r2SCAN with HSE06 band edges gives a missing O atom in Ca5Ge3O11 [P-1] (Wyckoff site 2i, x = 0.29, y = 0.99, z = 0.1) (remark: further charges may be stable) a (+2/0) charge transition level above the VBM of 2.90 eV and a (+2/0) charge transition level below the CBM of 2.30 eV.
HSE06 gives the hafnium titanium nitride Hf3TiN3 [R3m] an E_form of -1.5 eV/atom.